DFT results

Formula & Space group & Theory & Result \\
\hline
GeSi7 & P-43m & PET-OMat-S (machine-learned potential) & unit-cell volume 166.1 Å³; number of formula units Z 1 \\
In₂AlPSb₂ & I4̄m2 & PET-OMat-S (machine-learned potential) & unit-cell volume (12 atoms) 370.5 Å³; volume per atom 30.88 Å³ \\
ordered Mg₀.₇₅Hg₀.₂₅Te & Cmmm & DFT (PBEsol) & volume of the conventional unit cell (16 atoms) 423.3 Å³ \\
Cu₃HfO₄ & C2/m & DFT (r2SCAN) & unit cell volume 208.3 Å³; number of atoms in the cell 16 \\
LiScO2 & I41/amd & DFT (r2SCAN) & unit cell volume (Z = 4) 162.9 Å³ \\
SrLa₂S₂F₄ & I4/mmm & DFT (PBEsol) & unit cell volume 316.1 Å³; number of formula units Z 2; volume per atom 17.56 Å³ \\
FeSi-type PdGa & - & r2SCAN0 & volume of the unit cell 115.9 Å³; number of formula units Z 4 \\
AgCuSn & I4/mmm & PET-OMat-S (machine-learned potential) & conventional cell volume (12 atoms) 225.9 Å³ \\